Simulation summary

Compound, Space group, Functional, Result
TaCsS3, "P63mc, No. 186", r2SCAN+rVV10, volume of the unit cell (10 atoms) 274.8 Å³
CsGeCl3, "R3m, No. 160", LDA, "volume of the unit cell (hexagonal axes, Z = 3) 410.7 Å³"
Mo2YLaN6, "Pm, No. 6", r2SCAN, volume of the unit cell 161.2 Å³; number of atoms in the cell 10
MoV2O8, "Cm, No. 8", r2SCAN, volume of the unit cell (Z = 2) 291.5 Å³
Y2Mg2O5, "P63/mmc, No. 194", PBEsol, volume of the unit cell (18 atoms) 252.6 Å³
YGaO3, "R-3c, No. 167", PBE, "volume of the unit cell (hexagonal axes, Z = 6) 340.0 Å³; volume per atom 11.33 Å³"
EuCaSi2O6, "Fm-3m, No. 225", r2SCAN, volume of the unit cell (Z = 4) 381.6 Å³; volume per atom 9.540 Å³
MgCdGa, I-4m2, PET-MAD-S 1.6 (machine-learned potential), volume of the unit cell (6 atoms) 139.3 Å³
Sr2OI3, "I4/m, No. 87", r2SCAN+rVV10, volume of the unit cell 844.3 Å³; number of formula units Z 4
TiCu2Al, Fm-3m, EAM (force field), volume of the unit cell 232.1 Å³; number of formula units Z 4
RuHfSr2O6, "P4/mmm, No. 123", PBE, volume of the unit cell (Z = 1) 132.7 Å³
ScIn3N4, "P3m1, No. 156", r2SCAN, volume of the unit cell 122.2 Å³; number of formula units Z 1